First-principles data

- a-Si26.8Ti5.4Mg1.7O66.1: r2SCAN+rVV10 (remark: a learned potential made the glass) constant-volume specific heat (harmonic approximation, 100 K) 0.269 J/(g K), constant-volume specific heat (harmonic approximation, 150 K) 0.417 J/(g K), constant-volume specific heat (harmonic approximation, 200 K) 0.539 J/(g K), constant-volume specific heat (harmonic approximation, 250 K) 0.641 J/(g K), constant-volume specific heat (harmonic approximation, 300 K) 0.726 J/(g K), constant-volume specific heat (harmonic approximation, 400 K) 0.854 J/(g K)
- a-Si20.3Mg11.5Al6.5O61.8: r2SCAN+rVV10 (remark: a learned potential made the glass) constant-volume specific heat (harmonic approximation, 500 K) 1.01 J/(g K), constant-volume specific heat (harmonic approximation, 600 K) 1.07 J/(g K)